We ran DD-RSH-CAM on B4 MgSe and found that its calculated electronic band gap from the dielectric-dependent range-separated hybrid DD-RSH-CAM is 4.75 eV. In experiments on MgSe (zinc blende, F-43m), the band gap is 4.05 eV (300 K).